Crystal	Space group	Theory	Result
CoP<sub>3</sub> skutterudite	-	r2SCAN	B/G ratio 1.21; longitudinal speed of sound 8.65 km s⁻¹; S-wave velocity V<sub>S</sub> 5.43 km s⁻¹; average acoustic velocity 5.98 km s⁻¹; Θ<sub>D</sub> 735 K; κ<sub>ph</sub>,min 1.9 W/(m·K)
Ni5RhIn3Sn3	Pmm2	r2SCAN	wavelength of the reflectance dip 420 nm; R<sub>min</sub> at the reflectivity dip 37 %
In<sub>2</sub>Sr<sub>8</sub>Ba	C2/m, #12	r2SCAN	ω<sub>p</sub> 1.44 eV; RMS Fermi velocity 2.35 ×10⁵ m/s; ρλ 60.5 ×10⁻¹⁶ Ω m²; lowest Drude plasma frequency 1.22 eV; Drude plasma energy (maximum over directions) 1.74 eV; resistivity × MFP along the best axis 43.9 ×10⁻¹⁶ Ω m²
MgF<sub>2</sub>(100) (P4<sub>2</sub>/mnm)/InI(010) (Cmcm) interface	-	r²SCAN+rVV10	ideal work of separation 0.18 J/m²; shortest nearest-neighbour distance across the interface 2.93 angstrom; interfacial dipole energy -0.14 eV